DFT results

* MnCuFe2Pt2Ni6 [I4mm, no. 107]: PBEsol (remark: another spin order may be lower) magnetic moment per formula unit 12.75 μB
* KAg3S2 [P-3m1]: r2SCAN+rVV10 magnetic moment 0.00 μB/formula unit
* RaBaTe4 [I422, no. 97]: r2SCAN+rVV10 total spin moment 0.00 μB per formula unit
* Hf3ZrNb8 [R3m]: r2SCAN total magnetic moment 1.36 μB per formula unit